First-principles data

MgMoRu2 (space group P4/mmm) | r²SCAN | mass per unit volume: 9.038 g/cm³ | nearest-neighbor distance averaged over all atoms: 2.654 Å | unit cell dimension a: 3.075 Å | unit-cell edge length c: 6.264 Å | average distance from the Mo site to its 8 nearest neighbors: 2.628 Å
MoPd9Zn2 (space group P4/mmm) | r²SCAN | size of the Zn NMR quadrupolar coupling CQ: 0.931 MHz | maximum zinc nuclear quadrupole resonance (NQR) frequency: 0.279 MHz
Sr2ZrTiO6 (space group Pm) | SevenNet-0 (machine-learned potential) | lowest zone-center optical phonon frequency (negative if imaginary): 43.15 1/cm
CsCuIn2Br8 (space group R-3) | r2SCAN+rVV10 | cesium electric field gradient (Vzz): 1.15 ×10²¹ V/m² | EFG asymmetry parameter η at the Cs site: 0.00 | size of the Cs NMR quadrupolar coupling CQ: 0.096 MHz | maximum cesium nuclear quadrupole resonance (NQR) frequency: 0.021 MHz | copper electric field gradient (Vzz): -0.76 ×10²¹ V/m² | EFG asymmetry parameter η at the Cu site: 0.00
GeSiS4 (space group I-4), self-trapped electron polaron | r²SCAN | polaron self-trapping energy: 0.25 eV | level position below the CBM: 1.01 eV | strain energy of the distorted lattice: 0.76 eV | hopping barrier: 0.25 eV
BiMgSbO6 (space group P42nm), carriers: electrons | a thermal average over PBEsol's bands (fitted to HSE06's) | electron conductivity effective mass (HSE06): 0.284 mₑ
anti-B-sesquioxide-type Mg3N2 | r²SCAN | electron DOS effective mass: 0.21 mₑ | CB effective density of states at 300 K: 2.4e+18 per cm³ | spacing of the two lowest CBs: 1.58 eV | effective mass of a hole (m*h): 1.3 mₑ | mdh*: 4.3 mₑ | 300 K effective density of valence-band states NV: 2.2e+20 per cm³
In5Sn2 (space group C2/m) | r²SCAN | ρλ figure of merit along the worst transport axis: 10.0 ×10⁻¹⁶ Ω m²
CuP2O6 (space group C2/c) | HSE | magnitude of the largest Cu magnetic moment within atomic spheres: 0.82 μB
K2PbCl4 (space group C2/m), (001) in-plane biaxial strain of +1.6% | LDA | theoretical Eg: 3.02 eV
ScMgCuAu (space group F-43m) | r²SCAN (remark: metallic, and in good metals electrons carry most of the heat) | electronic thermal conductivity κe at 300 K estimated using the Wiedemann-Franz law: 50 W/m-K | B/G ratio: 2.44 | P-wave velocity VP: 4.36 km s⁻¹ | transverse sound velocity: 2.25 km s⁻¹ | average elastic wave velocity vm: 2.51 km s⁻¹ | Debye temperature TD: 290 K | amorphous limit of the lattice thermal conductivity: 0.74 W/m-K
MnV3Se8 (space group P63mc) | r²SCAN | formation enthalpy: -0.75 eV/atom
CH3O4PZn (space group R-3) | r2SCAN+rVV10 | B/G ratio: 1.45 | P-wave velocity VP: 5.05 km s⁻¹ | transverse sound velocity: 3.03 km s⁻¹ | average elastic wave velocity vm: 3.35 km s⁻¹ | Debye temperature TD: 474 K | amorphous limit of the lattice thermal conductivity: 1.4 W/m-K
YVO4 (space group Cmcm), Nd-on-Y substitution | HSE (remark: further charges may be stable; 4f levels left out) | transition level (2+/0) above Ev: 0.74 eV | transition level (2+/0) below Ec: 4.14 eV
InAlO3 (space group P63/mmc), Mg-on-In substitution | DD-RSH-CAM (remark: further charges may be stable) | acceptor level (0/-) above Ev: 1.78 eV | acceptor level (0/-) below Ec: 3.77 eV
CaAg4Zn2 (space group I4/mmm) | r²SCAN | interband ε2 at 3 eV: 5.6 | interband ε2 at 5 eV: 4.0
As2S3 (space group C2/m), negative charge carriers (e⁻) | r2SCAN+SOC (remark: The undoped crystal's own electrons and holes change the coefficient by 10 μV/K or more up to 10¹⁸ per cm³ at 900 K, and the second set's often at heavier doping and lower temperature too. Those values hang on the gap, and on giving electrons and holes the same relaxation time. r2SCAN usually makes a gap too narrow) | max. power factor/τ (T = 300 K): 19 ×10¹⁰ W/(m K² s) | max. power factor/τ (T = 600 K): 39 ×10¹⁰ W/(m K² s) | max. power factor/τ (T = 900 K): 53 ×10¹⁰ W/(m K² s)
CoPtSi2 (space group Pmc21) | HSE | V/N: 13.0 Å³/atom
TlIn2GaTe4 (space group I222) | HSE | theoretical Eg: 0.71 eV
MgCdO2 (space group R-3m), Li on Mg's site | r2SCAN with HSE06 band edges | unpaired electron count at charge +1: 0.00 | unpaired electron count at charge 0: 1 | unpaired electron count at charge -1: 0.00
CdCN2 (space group R-3m), ε_biax = -2.4% in the (0001) plane, all other strains zero | r²SCAN | E_strain: 10.06 meV/atom | average of the two in-plane principal stresses (tension taken as positive): -4.939 GPa
CaYP7O20 (space group C2/c) | r²SCAN | u_rms(Ca) along a at 298 K: 0.096 Å | b-axis RMS displacement of Ca at 298 K: 0.093 Å | 298 K rms displacement ⟨u_c²⟩^(1/2) of calcium atoms: 0.099 Å | u_rms(Y) along a at 298 K: 0.092 Å | b-axis RMS displacement of Y at 298 K: 0.085 Å | 298 K rms displacement ⟨u_c²⟩^(1/2) of yttrium atoms: 0.084 Å
Pd8GeSb2 (space group Immm) | r²SCAN | partial DOS of Pd 4d states at EF per eV and Pd atom: 0.23 | partial DOS of Ge 4s states at EF per eV and Ge atom: 0.053 | partial DOS of Ge 4p states at EF per eV and Ge atom: 0.41 | partial DOS of Sb 5s states at EF per eV and Sb atom: 0.053 | partial DOS of Sb 5p states at EF per eV and Sb atom: 0.36
Sc5Mo2C7 (space group Cmmm) | r²SCAN | ρλ figure of merit along the worst transport axis: 101 ×10⁻¹⁶ Ω m²